First-principles data

1. Rb4Zn3F10 (I4/mmm): r2SCAN E_hull 0.0 meV per atom, cohesive energy per atom 3.79 eV atom⁻¹, density ρ 4.74 g/cm^3
2. CaMo2O4 (Pmmn): r²SCAN+U maximum integrated spin magnetization within an atomic sphere 1.67 Bohr magnetons, average spin splitting in the highest 1 eV of occupied states 0.006 eV, mean spin-splitting energy over the first 1 eV of the unoccupied bands 0.009 eV, energy difference E_non-AM − EAM between the most stable non-altermagnetic and altermagnetic orders 0.5 meV per magnetic atom
3. Y2PoSe2 (Immm): r²SCAN+rVV10 electric field gradient Vzz at Y 1.25 ×10²¹ V/m², (Vxx − Vyy)/Vzz at the Y site 0.38, electric field gradient Vzz at Po -13.6 ×10²¹ V/m², (Vxx − Vyy)/Vzz at the Po site 0.51, electric field gradient Vzz at Se 0.85 ×10²¹ V/m², (Vxx − Vyy)/Vzz at the Se site 0.19
4. BaPtGeO6 (P312): r2SCAN average QTAIM atomic volume of Ba 26.0 Å³, average QTAIM atomic volume of Pt 11.6 Å³, average QTAIM atomic volume of Ge 6.2 Å³, average QTAIM atomic volume of O 14.6 Å³
5. antimony trifluoride (Ama2), pressurized to 0.5 GPa: HSE06+D3 minimum optical phonon frequency ω_min at the Γ point (imaginary modes negative) 71.59 1/cm
6. HfTi2Ga4 (I4/mmm): r2SCAN N_5d(EF) of Hf in states/(eV·Hf atom) 0.78, N_3d(EF) of Ti in states/(eV·Ti atom) 1.34, N_4s(EF) of Ga in states/(eV·Ga atom) 0.012, N_4p(EF) of Ga in states/(eV·Ga atom) 0.16
7. NiPt3 (Imm2): r2SCAN local magnetic moment on Ni 1.14 Bohr magnetons
8. Tl2TcCl6 (Fm-3m): r²SCAN+rVV10 Tc spin moment magnitude (with SOC) 2.02 Bohr magnetons